First-principles data

NiRuSi2 (P21) by r²SCAN => cell volume 96.00 Å³, number of formula units Z 2
rock-salt TiN by GGA-PBE => cell volume V (8 atoms) 76.84 Å³
Ga2SSe2 (Cm) by LAK => volume of the conventional unit cell 253.1 Å³, number of atoms in the cell 10, volume per atom 25.31 Å³
LuNi2Ga2 (I4/mmm) by PET-OMat-S (machine-learned potential) => volume of the conventional unit cell 158.5 Å³, number of atoms in the cell 10
Pt4GeSi3 (Pm) by GGA-PBE => unit cell volume 126.0 Å³, number of formula units Z 1
La3Ni2Si2B12 (I4/mmm) by r²SCAN => volume of the conventional unit cell 446.9 Å³, number of atoms in the cell 38, volume per atom 11.76 Å³
MgSnN2O8 (C2/m) by r2SCAN-L => cell volume V (Z = 2) 246.3 Å³
MnNiIrPt (Pmmm) by HSE (remark: doubtful) => conventional cell volume 55.89 Å³, number of formula units Z 1
AlIn2GaPAs3 (Cm) by PET-MAD-S 1.6+D3(BJ) (machine-learned potential) => volume of the conventional unit cell 785.6 Å³, number of formula units Z 4
LuAlTa2O8 (Imm2) by PET-OMat-S (machine-learned potential) => unit cell volume (24 atoms) 282.2 Å³, volume per atom 11.76 Å³
CuAlMo2S8 (P2) by PET-MAD-S 1.6 (machine-learned potential) => cell volume 219.6 Å³, number of atoms in the cell 12
LiVTe2 (P6_3/mmc) by B1WC => conventional cell volume (Z = 2) 164.7 Å³
ordered Sc0.5Al0.5N (R-3m) by GGA-PBEsol => unit-cell volume (hexagonal axes, 12 atoms) 116.8 Å³, volume per atom 9.732 Å³
K4GaBr5 (I4) by r²SCAN => volume of the conventional unit cell (20 atoms) 705.3 Å³
LiCa3OsO6 (R-3c) by r²SCAN => conventional cell volume (hexagonal axes) 797.3 Å³, number of formula units Z 6
ordered InTe0.25S0.75 (Pm) by r²SCAN => volume of the conventional unit cell 218.5 Å³, number of atoms in the cell 8